Sc2SSeH2 (space group P-3m1) by GGA-PBEsol -> electron effective mass 0.24 mₑ
TlCuPuS3 (space group Cmcm) by r²SCAN -> electron effective mass 6.40 mₑ